[r2SCAN] hexagonal LaMgAg [P-62m, #189]: ρ = 5.71 g cm⁻³, energy relative to the most stable decomposition products = -18 meV per atom, cohesive energy of the solid = 3.11 eV/atom, total density of states (TDOS) at EF = 1.04 per eV per atom
[r2SCAN+rVV10 shifted to the HSE06 gap] RbLuZnS3 [Cmcm]: photon energy hν at the 1 per micron onset of direct absorption = 3.83 eV, calculated absorption onset relative to the band gap = 0.14 eV, photon energy hν at the 10 per micron onset of direct absorption = 4.49 eV, α_dir(589 nm) = 0.00 per μm, ideal PCE at 0.5 μm absorber thickness (direct transitions only) = 0.2 %